Computed values

According to r²SCAN, Sc2NiPt [P4/mmm, tetragonal] has a C_abs/V of a small sphere in water (400–700 nm) of 26 μm²/μm³ and a C_abs/V of a small sphere in water (700–1350 nm) of 7.1 μm²/μm³. According to r²SCAN, SrCdSi [P63/mmc] has a C_abs/V of a small sphere in water (400–700 nm) of 18 μm²/μm³ and a C_abs/V of a small sphere in water (700–1350 nm) of 2.2 μm²/μm³.